DFT results

HSE06+SOC gives mobile electrons in layered perovskite K2La2Ti3O10 a thermopower S with 1e+18 carriers/cm³ at 600 K of -524 uV/K, a thermopower S with 1e+19 carriers/cm³ at 600 K of -326 uV/K and a thermopower S with 1e+20 carriers/cm³ at 600 K of -131 uV/K.
HSE06+SOC predicts that electrons in tetragonal YOF (space group P4/nmm) has a thermopower S with 1e+18 carriers/cm³ at 600 K of -506 uV/K, a thermopower S with 1e+19 carriers/cm³ at 600 K of -310 uV/K and a thermopower S with 1e+20 carriers/cm³ at 600 K of -133 uV/K.
HSE06+SOC gives mobile electrons in YSb3S6 (space group P2_1/m, monoclinic) a thermopower S with 1e+18 carriers/cm³ at 600 K of -549 uV/K, a thermopower S with 1e+19 carriers/cm³ at 600 K of -351 uV/K, a thermopower S with 1e+20 carriers/cm³ at 600 K of -156 uV/K and a thermopower S with 1e+21 carriers/cm³ at 600 K of -37 uV/K.
HSE06+SOC gives mobile electrons in PON (space group I2_12_12_1, orthorhombic) a thermopower S with 1e+18 carriers/cm³ at 600 K of -625 uV/K, a thermopower S with 1e+19 carriers/cm³ at 600 K of -429 uV/K, a thermopower S with 1e+20 carriers/cm³ at 600 K of -245 uV/K and a thermopower S with 1e+21 carriers/cm³ at 600 K of -100 uV/K.
r2SCAN+SOC predicts that mobile electrons in SrBi6V4O20 (space group P-1, triclinic) (remark: The electrons are so heavy that they may hop rather than move in bands, which the calculation assumes) has a thermopower S with 1e+18 carriers/cm³ at 600 K of -733 uV/K, a thermopower S with 1e+19 carriers/cm³ at 600 K of -534 uV/K, a thermopower S with 1e+20 carriers/cm³ at 600 K of -336 uV/K and a thermopower S with 1e+21 carriers/cm³ at 600 K of -132 uV/K.
r2SCAN+SOC predicts that mobile electrons in double perovskite Ca2ScSbO6 has a thermopower S with 1e+18 carriers/cm³ at 600 K of -615 uV/K, a thermopower S with 1e+19 carriers/cm³ at 600 K of -419 uV/K, a thermopower S with 1e+20 carriers/cm³ at 600 K of -238 uV/K and a thermopower S with 1e+21 carriers/cm³ at 600 K of -98 uV/K.
HSE06+SOC predicts that mobile electrons in Ba2HfZrS6 (space group Fm-3m, cubic) has a thermopower S with 1e+18 carriers/cm³ at 600 K of -577 uV/K, a thermopower S with 1e+19 carriers/cm³ at 600 K of -381 uV/K, a thermopower S with 1e+20 carriers/cm³ at 600 K of -201 uV/K and a thermopower S with 1e+21 carriers/cm³ at 600 K of -66 uV/K.
HSE06+SOC gives mobile electrons in PtS4F (space group P-1, triclinic) a thermopower S with 1e+18 carriers/cm³ at 600 K of -713 uV/K, a thermopower S with 1e+19 carriers/cm³ at 600 K of -515 uV/K, a thermopower S with 1e+20 carriers/cm³ at 600 K of -322 uV/K and a thermopower S with 1e+21 carriers/cm³ at 600 K of -149 uV/K.
HSE06+SOC predicts that mobile holes (h⁺) in Bi3ScS6 (space group P2_1/m, monoclinic) has a thermopower S with 1e+18 carriers/cm³ at 600 K of 604 uV/K, a thermopower S with 1e+19 carriers/cm³ at 600 K of 406 uV/K, a thermopower S with 1e+20 carriers/cm³ at 600 K of 217 uV/K and a thermopower S with 1e+21 carriers/cm³ at 600 K of 87 uV/K.
r2SCAN+SOC gives mobile electrons in BaV2O6 (space group C222, orthorhombic) a thermopower S with 1e+18 carriers/cm³ at 600 K of -759 uV/K, a thermopower S with 1e+19 carriers/cm³ at 600 K of -560 uV/K, a thermopower S with 1e+20 carriers/cm³ at 600 K of -363 uV/K and a thermopower S with 1e+21 carriers/cm³ at 600 K of -167 uV/K.
r2SCAN+SOC predicts that mobile electrons in BaNb2V2O11 (space group R-3m, rhombohedral) has a thermopower S with 1e+18 carriers/cm³ at 600 K of -661 uV/K, a thermopower S with 1e+19 carriers/cm³ at 600 K of -464 uV/K, a thermopower S with 1e+20 carriers/cm³ at 600 K of -277 uV/K and a thermopower S with 1e+21 carriers/cm³ at 600 K of -130 uV/K.
HSE06+SOC gives electrons in In4SiS4 (space group Cc) a thermopower S with 1e+18 carriers/cm³ at 600 K of -661 uV/K, a thermopower S with 1e+19 carriers/cm³ at 600 K of -463 uV/K, a thermopower S with 1e+20 carriers/cm³ at 600 K of -268 uV/K and a thermopower S with 1e+21 carriers/cm³ at 600 K of -81 uV/K.
HSE06+SOC gives mobile holes (h⁺) in Ge2SiO6 (space group C2/c, monoclinic) (remark: The holes are so heavy that they may hop rather than move in bands, which the calculation assumes) a thermopower S with 1e+18 carriers/cm³ at 600 K of 807 uV/K, a thermopower S with 1e+19 carriers/cm³ at 600 K of 609 uV/K, a thermopower S with 1e+20 carriers/cm³ at 600 K of 410 uV/K and a thermopower S with 1e+21 carriers/cm³ at 600 K of 208 uV/K.
HSE06+SOC predicts that mobile electrons in CaAl2O4 (space group P2_1/m, monoclinic) has a thermopower S with 1e+18 carriers/cm³ at 600 K of -685 uV/K, a thermopower S with 1e+19 carriers/cm³ at 600 K of -488 uV/K, a thermopower S with 1e+20 carriers/cm³ at 600 K of -299 uV/K and a thermopower S with 1e+21 carriers/cm³ at 600 K of -128 uV/K.
r2SCAN+SOC predicts that mobile holes (h⁺) in Bi2TeO6 (space group Cmce, orthorhombic) has a thermopower S with 1e+18 carriers/cm³ at 600 K of 771 uV/K, a thermopower S with 1e+19 carriers/cm³ at 600 K of 572 uV/K, a thermopower S with 1e+20 carriers/cm³ at 600 K of 374 uV/K and a thermopower S with 1e+21 carriers/cm³ at 600 K of 178 uV/K.
HSE06+SOC gives mobile electrons in Cu2GaAlSe4 (space group I-4, tetragonal) a thermopower S with 1e+18 carriers/cm³ at 600 K of -340 uV/K, a thermopower S with 1e+19 carriers/cm³ at 600 K of -159 uV/K and a thermopower S with 1e+20 carriers/cm³ at 600 K of -55 uV/K.
r2SCAN+SOC predicts that mobile electrons in CaSc2Se4 (space group P2/m, monoclinic) (remark: The undoped crystal's own electrons and holes change the coefficient by 10 μV/K or more up to 10¹⁸ per cm³ at 900 K, and the second set's often at heavier doping and lower temperature too. Those values hang on the gap, and on giving electrons and holes the same relaxation time. r2SCAN usually makes a gap too narrow. HSE06 gives these bands a gap of 1.42 eV) has a thermopower S with 1e+18 carriers/cm³ at 600 K of -579 uV/K, a thermopower S with 1e+19 carriers/cm³ at 600 K of -383 uV/K, a thermopower S with 1e+20 carriers/cm³ at 600 K of -202 uV/K and a thermopower S with 1e+21 carriers/cm³ at 600 K of -76 uV/K.